First-principles data

Within r2SCAN with HSE06 band edges, K on Ba's site in BaNbSbO6 in P-31c is found to have a no. of unpaired electrons for defect charge +1 of 0.00, a no. of unpaired electrons for defect charge 0 of 1 and a no. of unpaired electrons for defect charge -1 of 0.00.